compound  space group  theory  remark  result
intermetallic MnAg5  Cmmm, No. 65  DFT (PBEsol)  -  unit cell volume (Z = 2) 196.2 Å³
Sr2SSe  R-3m, No. 166  r2SCAN-L  -  unit cell volume (hexagonal axes) 347.0 Å³; number of formula units Z 3
intermetallic Co4Cu3Al  Cm, No. 8  MACE-MPA-0 (machine-learned potential)  -  unit cell volume 185.1 Å³; number of atoms in the cell 16; volume per atom 11.57 Å³
delafossite copper aluminum dioxide  R-3m, No. 166  DFT (PBEsol)  -  unit cell volume (hexagonal axes) 118.9 Å³; number of formula units Z 3
tin silicide (SnSi3)  R3m, No. 160  DFT (PBEsol)  -  unit cell volume (hexagonal axes) 279.9 Å³; number of formula units Z 3; volume per atom 23.33 Å³
vacancy-ordered double perovskite cesium chlorostannate  -  r2SCAN meta-GGA  -  unit cell volume 1146 Å³; number of atoms in the cell 36
Sc3Tl4  R-3  r2SCAN meta-GGA  -  unit cell volume (hexagonal axes) 989.1 Å³; number of atoms in the cell 42
NbRu  P63/mmc  DFT (PBEsol)  -  unit cell volume 69.06 Å³; number of formula units Z 2; volume per atom 17.26 Å³
PbPtF6  R-3m  SevenNet-0 (machine-learned potential)  -  unit cell volume (hexagonal axes, 24 atoms) 342.3 Å³
molybdenum phosphide (Mo5P3)  Pmmn, No. 59  r2SCAN+rVV10  -  unit cell volume 234.6 Å³; number of atoms in the cell 16; volume per atom 14.66 Å³
lead hafnium titanium oxide (Pb2HfTiO6)  P4mm, No. 99  DFT (PBEsol)  doubtful  unit cell volume 132.8 Å³; number of atoms in the cell 10
titanium niobium aluminum carbide (Ti3Nb3Al2C4)  P-3m1, No. 164  PET-MAD-S 1.6 (machine-learned potential)  -  unit cell volume (12 atoms) 157.9 Å³
Pd4Sr2GeP3  P-4m2, No. 115  r2SCAN meta-GGA  -  unit cell volume (Z = 1) 184.5 Å³
MgAg4Bi2  R-3m  r2SCAN+rVV10  -  unit cell volume (hexagonal axes, 21 atoms) 451.1 Å³
Heusler-type trimanganese silicide  -  HSEsol  -  unit cell volume 225.8 Å³; number of atoms in the cell 16; volume per atom 14.11 Å³
NbKO2F2  Pbcm, No. 57  r2SCANh  -  unit cell volume (Z = 4) 371.5 Å³; volume per atom 15.48 Å³
yttrium nickel aluminum silicide (Y2NiAl4Si2)  I4/mmm, No. 139  rMS-RPBEl  -  unit cell volume (18 atoms) 326.8 Å³
Ge3SiO8  R-3, No. 148  PET-OMat-S+D3(BJ) (machine-learned potential)  -  unit cell volume (hexagonal axes) 305.4 Å³; number of formula units Z 3; volume per atom 8.484 Å³
CaMnF5  C2/c  PBE+U  -  unit cell volume 422.5 Å³; number of atoms in the cell 28
indium monophosphide  R-3m, No. 166  PET-OMat-S+D3(BJ) (machine-learned potential)  -  unit cell volume (hexagonal axes, Z = 6) 308.4 Å³
diplatinum silicide  I4/mmm, No. 139  revPBE  -  unit cell volume (Z = 2) 96.27 Å³; volume per atom 16.04 Å³
magnesium lead tin telluride (MgPbSn2Te4)  Cmmm, No. 65  DFT (PBEsol)  -  unit cell volume 485.4 Å³; number of atoms in the cell 16; volume per atom 30.34 Å³
ordered Sn0.4Si0.6  C2/m, No. 12  r2SCAN meta-GGA  -  unit cell volume (20 atoms) 506.3 Å³
intermetallic MnPd4In5  P4/mmm, No. 123  DFT (PBEsol)  -  unit cell volume (10 atoms) 171.0 Å³
AcLiSiS4  P31, No. 144  HSEsol  -  unit cell volume (Z = 3) 471.9 Å³
intermetallic Zr2MnCo4Al  I41/amd, No. 141  DFT (PBE)  -  unit cell volume 449.0 Å³; number of formula units Z 4
CuCoMo2Nb2Ti2  P-4m2, No. 115  MACE-MPA-0 (machine-learned potential)  -  unit cell volume (8 atoms) 122.5 Å³; volume per atom 15.31 Å³
CdCS3  R-3c, No. 167  DFT (PBE)  -  unit cell volume (hexagonal axes) 626.6 Å³; number of atoms in the cell 30
intermetallic Ir2CuAl  P4/mmm, No. 123  DFT (PBEsol)  -  unit cell volume 52.15 Å³; number of atoms in the cell 4
intermetallic Y2Ir2Ga  Immm, No. 71  HSE06 hybrid DFT  -  unit cell volume 200.6 Å³; number of atoms in the cell 10; volume per atom 20.06 Å³
S  R-3m  r2SCAN+D3(BJ)  doubtful  unit cell volume (hexagonal axes, 6 atoms) 129.2 Å³
Cr2MoSe4Te2  P3m1  r2SCAN+rVV10  not the ground state; doubtful  unit cell volume 195.3 Å³; number of atoms in the cell 9; volume per atom 21.70 Å³